First-principles data

* C30H24N4O2 (space group P1): r²SCAN+rVV10 conventional cell volume 567.6 Å³, number of atoms in the cell 60, volume per atom 9.460 Å³
* InCr5Te8 (space group C2/m): DFT-PBE conventional cell volume (Z = 2) 744.5 Å³
* Sr4PSbICl (space group P1): DFT-PBEsol conventional cell volume 829.9 Å³, number of atoms in the cell 24, volume per atom 34.58 Å³
* Cu2HgGeSSe3 (space group Cm): DFT (LDA) conventional cell volume (16 atoms) 342.2 Å³
* CuGeSiP3 (space group Cm): PET-OMat-S (machine-learned potential) conventional cell volume (Z = 4) 454.2 Å³
* NiAs-type nickel bismuthide: DFT-PBE conventional cell volume 79.42 Å³, number of formula units Z 2
* Y3Sn3Ge (space group Cmcm): DFT-r2SCAN conventional cell volume (28 atoms) 735.5 Å³
* Cs3Ce2AcTe6 (space group C2/m): r²SCAN+rVV10 conventional cell volume (24 atoms) 1038 Å³
* B7NP6 (space group I-4m2): GFN1-xTB (tight binding) conventional cell volume (Z = 2) 309.6 Å³
* D024 ZrPd3 (space group P63/mmc): DFT-r2SCAN conventional cell volume (Z = 4) 256.6 Å³
* FeCoAl2 (space group P4/mmm): DFT-r2SCAN conventional cell volume 47.80 Å³, number of atoms in the cell 4
* InMnSn (space group P4/nmm): BEEF-vdW conventional cell volume (Z = 2) 135.7 Å³
* Ti3VC3N (space group Pm-3m): DFT-r2SCAN conventional cell volume 76.88 Å³, number of atoms in the cell 8, volume per atom 9.610 Å³
* NiPd7Al8 (space group Cm): PET-OMat-S (machine-learned potential) conventional cell volume 489.7 Å³, number of atoms in the cell 32
* ZrTcP (space group P-62m): DFT-PBEsol conventional cell volume 136.1 Å³, number of atoms in the cell 9
* BiSbSTe2 (space group C2/m): SevenNet-0+D3(BJ) (machine-learned potential) conventional cell volume (20 atoms) 601.5 Å³, volume per atom 30.08 Å³
* La3Co (space group P-6m2): r²SCAN+rVV10 conventional cell volume (Z = 1) 119.6 Å³
* Hg3Zn2Te5 (space group I-4m2): r²SCAN+rVV10 conventional cell volume 639.0 Å³, number of formula units Z 2
* Pt2Cu (space group P63/mmc): r²SCAN+D3(BJ)-ATM conventional cell volume 84.82 Å³, number of formula units Z 2
* Ba2SrGaO (space group P4/mmm): DFT (LDA) conventional cell volume 140.6 Å³, number of formula units Z 1
* Nb6IrCo (space group I4/mmm): DFT-PBEsol conventional cell volume (Z = 2) 259.2 Å³, volume per atom 16.20 Å³
* ordered Ge0.5Si2.5N4 (space group Pm): PET-OMAD-S (machine-learned potential) conventional cell volume 151.0 Å³, number of atoms in the cell 14
* CdHg2Se3 (space group C222): DFT-PBEsol conventional cell volume (24 atoms) 702.4 Å³
* NaV3O7 (space group C2): DFT-r2SCAN conventional cell volume (22 atoms) 275.7 Å³, volume per atom 12.53 Å³